1. orthorhombic ordered WSi<sub>0.25</sub>Ge<sub>1.75</sub> in No. 44: PET-OMAD-S (machine-learned potential) volume of the unit cell (24 atoms) 353.1 Å³
2. tetragonal WMnRh<sub>6</sub> in No. 123: r²SCAN volume of the unit cell 111.4 Å³, number of formula units Z 1
3. rhombohedral SbGa<sub>2</sub>Al<sub>2</sub>N<sub>5</sub> in No. 160: r²SCAN volume of the unit cell (hexagonal axes, Z = 3) 358.5 Å³
4. trigonal GaAlAs<sub>2</sub> in No. 156: optPBE-vdW volume of the unit cell 95.56 Å³, number of formula units Z 1
5. tetragonal RbKMg<sub>2</sub>F<sub>6</sub> in No. 123: PET-MAD-S 1.6 (machine-learned potential) volume of the unit cell 129.4 Å³, number of atoms in the cell 10
6. rhombohedral Sb<sub>4</sub>Se<sub>3</sub> in No. 166: PET-OMAD-S+D3(BJ) (machine-learned potential) volume of the unit cell (hexagonal axes) 541.8 Å³, number of atoms in the cell 21, volume per atom 25.80 Å³
7. cubic CrN: MACE-MPA-0 (machine-learned potential) (remark: not the ground state) volume of the unit cell 69.22 Å³, number of formula units Z 4
8. monoclinic CoRuAlSi in No. 4: r²SCAN volume of the unit cell 99.12 Å³, number of atoms in the cell 8
9. cubic perovskite CaSnO<sub>3</sub> in No. 221: LDA volume of the unit cell (Z = 1) 64.20 Å³
10. monoclinic CuAu<sub>3</sub>In<sub>5</sub>Sn<sub>3</sub> in No. 8: MACE-MPA-0 (machine-learned potential) volume of the unit cell (24 atoms) 590.3 Å³
11. trigonal BeZn<sub>2</sub>S<sub>3</sub> in No. 156: LDA volume of the unit cell 101.8 Å³, number of atoms in the cell 6
12. rhombohedral HgMgC<sub>2</sub>O<sub>6</sub> in No. 148: PBE volume of the unit cell (hexagonal axes, 30 atoms) 334.0 Å³